Computed values

| Crystal | Symmetry | Functional | Result |
|---|---|---|---|
| AgYMg$_{2}$ | F$\bar{4}$3m | r2SCAN | unit-cell volume 354.8 Å³; number of atoms in the cell 16 |
| ZrHfSc$_{6}$ | Pmm2 | r2SCAN | cell volume (8 atoms) 192.6 Å³ |